DFT (r2SCAN) run on orthorhombic intermetallic LaMgPtAl (space group Cmc2_1) finished: shear modulus = 36.9 GPa, Young's modulus = 95.2 GPa, Poisson ratio = 0.29, density = 7.31 g/cm³, hydrostatic bulk modulus = 74.7 GPa, universal anisotropy index = 0.46
DFT (r2SCAN) run on tetragonal La4Ge2Sb (space group I-42d) finished: shear modulus = 27.1 GPa, Young's modulus = 69.2 GPa, Poisson ratio = 0.28, density = 6.35 g/cm³, hydrostatic bulk modulus = 51.2 GPa, universal anisotropy index = 0.18
DFT (r2SCAN) run on ScTiSnN (space group P63mc) finished: shear modulus = 87.8 GPa, Young's modulus = 216 GPa, Poisson ratio = 0.23, density = 6.03 g/cm³, hydrostatic bulk modulus = 134 GPa, universal anisotropy index = 0.02
DFT (r2SCAN) run on tetragonal intermetallic NiRhSn4 (space group P4/mmm) finished: shear modulus = 40 GPa, Young's modulus = 105 GPa
DFT (r2SCAN) run on tetragonal intermetallic Sr4ScIn5 (space group P4/mmm) finished: shear modulus = 20.7 GPa, Young's modulus = 52.1 GPa, Poisson ratio = 0.26, density = 5.23 g/cm³, hydrostatic bulk modulus = 36.4 GPa, universal anisotropy index = 2.3
r²SCAN+rVV10 run on monoclinic Ca3Se2S (space group Cc) finished: shear modulus = 6 GPa, Young's modulus = 16 GPa
r²SCAN+U run on rhombohedral cobalt aluminum oxide CoAl3O6 (space group R3) finished: shear modulus = 165 GPa, Young's modulus = 408 GPa, Poisson ratio = 0.24, density = 4.60 g/cm³, hydrostatic bulk modulus = 259 GPa, universal anisotropy index = 0.06
DFT (r2SCAN) run on tetragonal intermetallic MoCr8 (space group I4/mmm) finished: shear modulus = 117 GPa, Young's modulus = 264 GPa, Poisson ratio = 0.12, density = 7.13 g/cm³, hydrostatic bulk modulus = 117 GPa, universal anisotropy index = 0.19
r²SCAN+U run on monoclinic barium manganese oxide BaMn2O4 (space group P2_1/c) finished: shear modulus = 44 GPa, Young's modulus = 113 GPa
r²SCAN+rVV10 run on La7GeP5 (space group C2/m) finished: shear modulus = 35 GPa, Young's modulus = 88 GPa
DFT (r2SCAN) run on cubic zinc silicide ZnSi64 (space group P-43m) finished: shear modulus = 58.6 GPa, Young's modulus = 146 GPa, Poisson ratio = 0.24, density = 2.38 g/cm³, hydrostatic bulk modulus = 94.6 GPa, universal anisotropy index = 0.24
r²SCAN+rVV10 run on SrMg2Bi2 (space group P-3m1) finished: shear modulus = 26.3 GPa, Young's modulus = 64.1 GPa, Poisson ratio = 0.22, density = 5.82 g/cm³, hydrostatic bulk modulus = 38.1 GPa, universal anisotropy index = 0.20
DFT (r2SCAN) run on orthorhombic zirconium silicide ZrSi2 (space group Pnma) finished: shear modulus = 89.0 GPa, Young's modulus = 213 GPa, Poisson ratio = 0.20, density = 4.80 g/cm³, hydrostatic bulk modulus = 116 GPa, universal anisotropy index = 0.61; vs measured: ZrSi2 (Cmcm): Young's modulus 234.8 GPa (ceramic, 293 K, hot pressed, grain size 20-30 um), Poisson's ratio 0.22; ZrSi2 (orthorhombic, Cmcm): density 4.87 g/cm³
DFT (r2SCAN) run on trigonal AlSiO3 (space group P-31m) finished: shear modulus = 97 GPa, Young's modulus = 244 GPa
DFT (r2SCAN) run on tetragonal lanthanum magnesium iridium silicide La2MgIr4Si3 (space group P-4m2) finished: shear modulus = 48.4 GPa, Young's modulus = 132 GPa, Poisson ratio = 0.36, density = 10.6 g/cm³, hydrostatic bulk modulus = 158 GPa, universal anisotropy index = 1.1
DFT (r2SCAN) run on monoclinic intermetallic VW2Al8 (space group C2/m) finished: shear modulus = 105 GPa, Young's modulus = 252 GPa, Poisson ratio = 0.21, density = 6.49 g/cm³, hydrostatic bulk modulus = 141 GPa
DFT (r2SCAN) run on orthorhombic intermetallic SrYPd2In4 (space group Amm2) finished: shear modulus = 30.0 GPa, Young's modulus = 79.0 GPa, Poisson ratio = 0.32, density = 7.60 g/cm³, hydrostatic bulk modulus = 71.2 GPa, universal anisotropy index = 0.97
DFT (r2SCAN) run on CaPt4In6 (space group P-6m2) finished: shear modulus = 25.4 GPa, Young's modulus = 70.9 GPa, Poisson ratio = 0.39, density = 10.9 g/cm³, hydrostatic bulk modulus = 112 GPa, universal anisotropy index = 0.31
DFT (r2SCAN) run on orthorhombic sodium niobium oxide NaNb3O8 (space group Ibam) finished: shear modulus = 52.9 GPa, Young's modulus = 145 GPa, Poisson ratio = 0.37, density = 5.33 g/cm³, hydrostatic bulk modulus = 186 GPa, universal anisotropy index = 4.7
DFT (r2SCAN) run on orthorhombic Ag2GeSeS2 (space group Cmc2_1) finished: shear modulus = 14 GPa, Young's modulus = 38 GPa
DFT (r2SCAN) run on tetragonal magnesium cobalt rhodium carbide MgCoRh2C (space group P4/mmm) finished: shear modulus = 97.6 GPa, Young's modulus = 251 GPa, Poisson ratio = 0.29, density = 8.06 g/cm³, hydrostatic bulk modulus = 195 GPa, universal anisotropy index = 0.35
DFT (r2SCAN) run on tetragonal intermetallic Sr2MgPd4Ga3 (space group P-4m2) finished: shear modulus = 20.0 GPa, Young's modulus = 55.5 GPa, Poisson ratio = 0.38, density = 6.81 g/cm³, hydrostatic bulk modulus = 79.6 GPa, universal anisotropy index = 1.2
DFT (r2SCAN) run on MnCoAl5 (space group P4/mmm) finished: shear modulus = 71.7 GPa, Young's modulus = 176 GPa, Poisson ratio = 0.23, density = 4.01 g/cm³, hydrostatic bulk modulus = 109 GPa, universal anisotropy index = 0.16
r²SCAN+rVV10 run on orthorhombic indium iodide InI2 (space group Pnna) finished: shear modulus = 6.0 GPa, Young's modulus = 15.7 GPa, Poisson ratio = 0.31, density = 4.83 g/cm³, hydrostatic bulk modulus = 13.8 GPa, universal anisotropy index = 0.31; vs measured: density 4.71 g/cm³ (298 K)